## hexagonal Sc₃Be₃Si₂B (P-62m)
GGA-PBE results
density ρ: 3.08 g/cm^3
formation energy with respect to competing phases: 209 meV per atom
cohesive energy per atom: 4.70 eV/atom
density of states at the Fermi energy: 0.41 per eV per atom

## cubic TaRhSn (F-43m)
r2SCAN+rVV10 results
density ρ: 11.55 g/cm^3
formation energy with respect to competing phases: -94 meV per atom
cohesive energy per atom: 6.34 eV/atom

## monoclinic Sr₂InTaO₆ (P2₁/m)
r2SCAN meta-GGA results
density ρ: 6.99 g/cm^3
formation energy with respect to competing phases: 20 meV per atom
cohesive energy per atom: 6.06 eV/atom

## monoclinic La₄NiN (C2/m)
r2SCAN meta-GGA results
density ρ: 6.58 g/cm^3
formation energy with respect to competing phases: 60 meV per atom
cohesive energy per atom: 4.77 eV/atom
density of states at the Fermi energy: 0.93 per eV per atom

## monoclinic Co₂ZnAl₄ (C2/m)
r2SCAN meta-GGA results
density ρ: 5.00 g/cm^3
formation energy with respect to competing phases: 46 meV per atom
cohesive energy per atom: 3.94 eV/atom
density of states at the Fermi energy: 0.31 per eV per atom

## orthorhombic distrontium cerate (Pbam)
r2SCAN meta-GGA results
density ρ: 5.51 g/cm^3
formation energy with respect to competing phases: -36 meV per atom
cohesive energy per atom: 6.04 eV/atom

## hexagonal BaRh₂ (P6/mmm)
GGA-PBE results
density ρ: 7.32 g/cm^3
formation energy with respect to competing phases: 126 meV per atom
cohesive energy per atom: 4.43 eV/atom
density of states at the Fermi energy: 1.27 per eV per atom

## monoclinic SiPN₃ (Cc)
r2SCAN meta-GGA results
density ρ: 2.99 g/cm^3
formation energy with respect to competing phases: 8 meV per atom
cohesive energy per atom: 5.30 eV/atom

## trigonal strontium metatantalate (P-31m)
r2SCAN meta-GGA results
density ρ: 6.98 g/cm^3
formation energy with respect to competing phases: 36 meV per atom
cohesive energy per atom: 7.12 eV/atom

## SrTl2 (P63/mmc)
r2SCAN+rVV10 results
density ρ: 8.97 g/cm^3
formation energy with respect to competing phases: -46 meV per atom
cohesive energy per atom: 2.67 eV/atom
density of states at the Fermi energy: 0.17 per eV per atom

## monoclinic NaAsS₂ (P2₁/c)
r2SCAN+rVV10 results
density ρ: 2.96 g/cm^3
formation energy with respect to competing phases: -43 meV per atom
cohesive energy per atom: 3.30 eV/atom
experiment: density 2.86 g/cm³ (monoclinic, directly measured density)

## rhombohedral RbBaI₃ (R-3)
r2SCAN+rVV10 results
density ρ: 3.74 g/cm^3
formation energy with respect to competing phases: 76 meV per atom
cohesive energy per atom: 3.36 eV/atom